According to r²SCAN, monoclinic Ni7Si3 in C2/m, no. 12 has a cell volume V of 212.0 Å³ and a number of formula units Z of 2. At the r²SCAN level, LaPd3S4 in Pm-3n shows a conventional cell volume (Z = 2) of 309.9 Å³ and a volume per atom of 19.37 Å³. According to PBE, hexagonal rubidium graphite in P6/mmm, no. 191 has a cell volume V (Z = 1) of 124.9 Å³. At the PET-MAD-S 1.6 (machine-learned potential) level, monoclinic ordered In0.75Ga0.25P0.75Sb0.25 in Pm, no. 6 shows a unit cell volume (8 atoms) of 211.4 Å³. According to PBEsol, orthorhombic HfRuSi in Pnma, no. 62 has a volume of the unit cell (Z = 4) of 185.8 Å³. According to r²SCAN, L10 FeNi in P4/mmm, no. 123 has a unit-cell volume of 22.32 Å³ and a number of formula units Z of 1. At the GFN1-xTB (tight binding) level, GaAlP2 in C2/m shows a conventional cell volume of 369.6 Å³, a number of formula units Z of 4 and a volume per atom of 23.10 Å³. According to PBEsol, Rb4Sb3Br3 in Cm has a cell volume V of 796.7 Å³ and a number of formula units Z of 2. According to PBE0, BaLaAgS3 in Cmcm has a unit cell volume of 632.4 Å³, a number of formula units Z of 4 and a volume per atom of 26.35 Å³. At the r²SCAN level, tetragonal Hf2ZrGa2 in P4/mbm, no. 127 shows a unit-cell volume of 194.2 Å³ and a number of formula units Z of 2. According to r²SCAN, trigonal Ga6NP2As3 in P3m1, no. 156 has a volume of the unit cell of 239.6 Å³ and a number of formula units Z of 1. According to r²SCAN, trigonal FeGaGe2 in P-3m1, no. 164 has a unit cell volume (32 atoms) of 596.5 Å³. According to SevenNet-l3i5 (machine-learned potential), tetragonal Ba2Sc2O5 in P4/mmm, no. 123 has a unit-cell volume of 145.5 Å³, a number of formula units Z of 1 and a volume per atom of 16.16 Å³. At the r²SCAN level, monoclinic Y2Mn4Cu3C3 in C2/c, no. 15 shows a unit cell volume of 620.6 Å³, a number of atoms in the cell of 48 and a volume per atom of 12.93 Å³. According to r²SCAN, W2CoB in Cmcm has a conventional cell volume (Z = 4) of 191.2 Å³ and a volume per atom of 11.95 Å³. At the r²SCAN level, Sr2LaTaO6 in R-3 shows a unit cell volume (hexagonal axes, 30 atoms) of 457.4 Å³. According to HSE06, rhombohedral NaRb2Ag3BiSb in R3m, no. 160 has a unit cell volume (hexagonal axes) of 861.5 Å³ and a number of atoms in the cell of 24. According to HSE03, hexagonal Ni3Cd in P63/mmc, no. 194 (remark: doubtful) has a cell volume of 106.7 Å³ and a number of atoms in the cell of 8. At the r²SCAN level, monoclinic cobalt monosilicide in C2/m, no. 12 shows a cell volume (Z = 8) of 184.4 Å³ and a volume per atom of 11.53 Å³. At the r2SCAN+rVV10 level, TlLaSe2 in R-3m shows a cell volume (hexagonal axes, 12 atoms) of 381.1 Å³. At the r²SCAN level, tetragonal Cr5B2 in I4/mcm, no. 140 shows a volume of the conventional unit cell of 565.0 Å³ and a number of formula units Z of 8. According to r²SCAN, cubic HfTcFeSb in F-43m, no. 216 has a conventional cell volume (Z = 4) of 251.2 Å³. According to MACE-MPA-0 (machine-learned potential), orthorhombic MgNb2O5 in Cmcm, no. 63 has a unit cell volume of 404.2 Å³ and a number of formula units Z of 4. At the PBEsol level, As in Im-3m shows a unit-cell volume (2 atoms) of 36.25 Å³ and a volume per atom of 18.13 Å³.